BiIn₂S₄ in P4/nnc by r²SCAN+rVV10 → pressure derivative of the band gap -2.2 meV/GPa, theoretical hydrostatic deformation potential of the gap (dE_g/dlnV) 0.05 eV, theoretical logarithmic volume derivative of the minimum direct bandgap -0.95 eV, bulk modulus of elasticity 21.5 GPa
RhPSe in Pmn2₁ by r2SCAN → pressure derivative of the band gap 12.4 meV/GPa, theoretical hydrostatic deformation potential of the gap (dE_g/dlnV) -1.91 eV, theoretical logarithmic volume derivative of the minimum direct bandgap 0.04 eV, bulk modulus of elasticity 154 GPa
NaLiS in P4/nmm by r2SCAN → pressure derivative of the band gap 140 meV/GPa, theoretical hydrostatic deformation potential of the gap (dE_g/dlnV) -5.34 eV, theoretical logarithmic volume derivative of the minimum direct bandgap -5.34 eV, bulk modulus of elasticity 38.1 GPa
RuIrF₆ in P312 by r2SCAN → pressure derivative of the band gap 2.2 meV/GPa, theoretical hydrostatic deformation potential of the gap (dE_g/dlnV) -0.24 eV, theoretical logarithmic volume derivative of the minimum direct bandgap 0.66 eV, relative change in magnetic moment per unit volumetric strain, (dM/M)/(dV/V) 0.35, bulk modulus of elasticity 113 GPa
Na2PbI4 in Cmmm by r²SCAN+rVV10 → pressure derivative of the band gap -36.8 meV/GPa, theoretical hydrostatic deformation potential of the gap (dE_g/dlnV) 0.53 eV, theoretical logarithmic volume derivative of the minimum direct bandgap 0.82 eV, bulk modulus of elasticity 14.5 GPa
KAuS in Cmcm by r²SCAN+rVV10 → pressure derivative of the band gap -14.4 meV/GPa, theoretical hydrostatic deformation potential of the gap (dE_g/dlnV) 0.30 eV, theoretical logarithmic volume derivative of the minimum direct bandgap -0.37 eV, bulk modulus of elasticity 21.0 GPa
Ca3FeAlSi3O12 in Ia-3 by r²SCAN+U → pressure derivative of the band gap 11.2 meV/GPa, theoretical hydrostatic deformation potential of the gap (dE_g/dlnV) -1.82 eV, theoretical logarithmic volume derivative of the minimum direct bandgap -1.82 eV, relative change in magnetic moment per unit volumetric strain, (dM/M)/(dV/V) 0.00, bulk modulus of elasticity 163 GPa
K2Ni3Se4 in Fddd by r2SCAN → pressure derivative of the band gap -19.2 meV/GPa, theoretical hydrostatic deformation potential of the gap (dE_g/dlnV) 0.43 eV, theoretical logarithmic volume derivative of the minimum direct bandgap 0.43 eV, bulk modulus of elasticity 22.5 GPa